Simulation summary

With DFT (PBE), we obtain for cubic AlTiPt2 (#225) a total magnetic moment of 0.00 μB/formula unit.

With r2SCAN meta-GGA, we obtain for monoclinic PuMgCuSe3 (#11) a total magnetic moment of 5.00 μB/formula unit.

Calculations on monoclinic YLaGe (#8) with r2SCAN meta-GGA yield a total magnetic moment of 0.00 μB/formula unit.

Calculations on rhombohedral MoNCl (#160) with HSE06+D3 yield a total magnetic moment of 0.00 μB/formula unit.

With r2SCAN+rVV10, we obtain for CaFeO4 (I41/a) a total magnetic moment of 0.00 μB/formula unit.

With HSE06 hybrid DFT, we obtain for monoclinic VZr2Hf2N5 (#12) (remark: another spin order may be lower) a total magnetic moment of 1.6 μB/formula unit.

With r2SCAN+U, we obtain for orthorhombic BiCe3O4Cl4 (#25) (remark: the magnetic order is undecided) a total magnetic moment of 3.0 μB/formula unit.

Calculations on tetragonal PuSe2 (#129) with r2SCAN meta-GGA yield a total magnetic moment of 4.92 μB/formula unit.

Calculations on ErNbO4 (I-4m2) with DFT (PBE) (remark: another spin order may be lower) yield a total magnetic moment of 3.0 μB/formula unit.

With r2SCAN meta-GGA, we obtain for SrIn2Bi2 (P63/mmc) a total magnetic moment of 0.00 μB/formula unit.

With MVS, we obtain for RuPtAgAl (F-43m) (remark: another spin order may be lower) a total magnetic moment of 0.98 μB/formula unit.

Calculations on rock-salt ScP (#225) with r2SCAN meta-GGA yield a total magnetic moment of 0.00 μB/formula unit.

Calculations on rhombohedral Ni3BiO6 (#148) with r2SCAN+U+rVV10 yield a total magnetic moment of 1.0 μB/formula unit.

With r2SCAN meta-GGA, we obtain for monoclinic ZnPdIrRuNiY (#8) (remark: the magnetic order is undecided) a total magnetic moment of 0.20 μB/formula unit.

Calculations on cubic AgAuNi2 (#225) with BEEF-vdW yield a total magnetic moment of 0.49 μB/formula unit.

With PBEsol+SOC, we obtain for MnCu4Zn5 (P4/mmm) (remark: other calculations of this phase find no net moment) a total magnetic moment of 2.66 μB/formula unit.

Calculations on orthorhombic CdICl (#33) with r2SCAN meta-GGA yield a total magnetic moment of 0.00 μB/formula unit.

With r2SCAN meta-GGA, we obtain for hexagonal Sn2Ir9Ca5B2 (#187) a total magnetic moment of 0.00 μB/formula unit.

With r2SCAN meta-GGA, we obtain for tetragonal TaTi2O6 (#136) (remark: the magnetic order is undecided) a total magnetic moment of 1.00 μB/formula unit.

Calculations on orthorhombic RuLa2Si3 (#69) with r2SCAN meta-GGA yield a total magnetic moment of 0.00 μB/formula unit.

Calculations on orthorhombic Pt3PdFe4 (#47) with r2SCAN meta-GGA yield a total magnetic moment of 14.27 μB/formula unit.

Calculations on tetragonal ZnPd3Fe2 (#123) with v2-sregTM (remark: another spin order may be lower) yield a total magnetic moment of 6.79 μB/formula unit.

Calculations on trigonal PtY6Te5 (#164) with r2SCAN+D4 yield a total magnetic moment of 0.00 μB/formula unit.

With r2SCAN meta-GGA, we obtain for tetragonal Au16Mg4La6Ca9Li10Te15 (#123) a total magnetic moment of 0.00 μB/formula unit.